First-principles data

Formula; Symmetry; Functional; Remark; Result
orthorhombic PdNiGeSi; #31; PBE; -; "volume of the unit cell 115.7 Å³; number of formula units Z 2"
monoclinic C6H5Cu2N5; #14; r2SCAN+rVV10; -; volume of the unit cell (72 atoms) 783.4 Å³
tetragonal SiO(SO3); #82; r2SCAN+rVV10; -; "volume of the unit cell 686.9 Å³; number of atoms in the cell 48"
hexagonal YH3O3; -; MACE-MPA-0 (machine-learned potential); -; volume of the unit cell (Z = 2) 123.6 Å³
tetragonal ZrNbGa; #139; r2SCAN; -; "volume of the unit cell 226.6 Å³; number of atoms in the cell 12"
monoclinic Mg2Zn2S3Se; #6; PBEsol+D3(BJ); -; "volume of the unit cell 168.5 Å³; number of formula units Z 1; volume per atom 21.06 Å³"
triclinic Zr5Mo; #2; HSE06; -; volume of the unit cell (Z = 1) 131.5 Å³
monoclinic ordered CdGeP0.5As0.5Bi; #5; PBEsol; -; volume of the unit cell (16 atoms) 452.6 Å³
ZrPdZn2; F-43m; r2SCAN; -; "volume of the unit cell 257.0 Å³; number of formula units Z 4; volume per atom 16.06 Å³"
trigonal ordered Si0.5Sn0.5; #156; PBEsol; -; "volume of the unit cell 160.6 Å³; number of atoms in the cell 6"
monoclinic ordered Ga0.4Al0.3In0.3P0.4Sb0.6; #8; r2SCAN; -; "volume of the unit cell 1081 Å³; number of atoms in the cell 40"
tetragonal LaFe2Sb2; #139; r2SCAN; -; volume of the unit cell (10 atoms) 228.3 Å³
tetragonal Cu6Fe2ZrS8; #115; r2SCAN; not the ground state; "volume of the unit cell 305.8 Å³; number of atoms in the cell 17"
Mg7Ti; Fm-3m; EAM (force field); -; volume of the unit cell (Z = 4) 695.0 Å³
orthorhombic Nb8Si; #71; r2SCAN; -; "volume of the unit cell 1264 Å³; number of formula units Z 8"
rhombohedral LuScC3N6; #146; PBEsol; -; volume of the unit cell (hexagonal axes, Z = 3) 469.0 Å³
trigonal Al2NP; #156; MACE-MPA-0 (machine-learned potential); -; "volume of the unit cell 60.80 Å³; number of atoms in the cell 4"
orthorhombic LaHfNO2; #51; PBEsol; -; volume of the unit cell (Z = 2) 138.1 Å³
monoclinic YSc2InN4; #10; r2SCAN; -; "volume of the unit cell 100.6 Å³; number of atoms in the cell 8"
hexagonal RbLuTe2; #194; LDA; -; "volume of the unit cell (Z = 2) 265.7 Å³; volume per atom 33.22 Å³"
CuInAs2O4BrF; P-1; r2SCAN+rVV10; -; "volume of the unit cell 663.2 Å³; number of atoms in the cell 40; volume per atom 16.58 Å³"
Al4B4N4Sb3As; P-6m2; PET-MAD-S 1.6+D3(BJ) (machine-learned potential); -; "volume of the unit cell (Z = 1) 283.4 Å³; volume per atom 17.71 Å³"
monoclinic Al2O2(CO3); #15; r2SCAN+rVV10; -; "volume of the unit cell 647.0 Å³; number of formula units Z 8"
tetragonal BaFe2HfO6; #123; PBEsol; -; volume of the unit cell (Z = 1) 105.0 Å³
orthorhombic Zr2Ni2H5; #38; r2SCAN; -; volume of the unit cell (18 atoms) 155.0 Å³
cubic ZrPd3; #221; PBEsol; -; "volume of the unit cell 62.52 Å³; number of formula units Z 1; volume per atom 15.63 Å³"
V5Cu; P4/mmm; HSE06; -; "volume of the unit cell 77.58 Å³; number of formula units Z 1; volume per atom 12.93 Å³"
orthorhombic BaAg2SiO4; #23; r2SCAN; -; volume of the unit cell (16 atoms) 235.5 Å³
cubic ScVRu2; #225; r2SCAN; -; volume of the unit cell (Z = 4) 233.6 Å³
tetragonal Mn2Ir3Ni3; #99; PET-OMat-S (machine-learned potential); -; volume of the unit cell (Z = 1) 101.5 Å³
trigonal NiCu3Al2; #164; EAM (force field); -; "volume of the unit cell 80.12 Å³; number of atoms in the cell 6; volume per atom 13.35 Å³"
monoclinic NaAl2S3I; #8; PET-OMat-S (machine-learned potential); -; volume of the unit cell (Z = 2) 381.7 Å³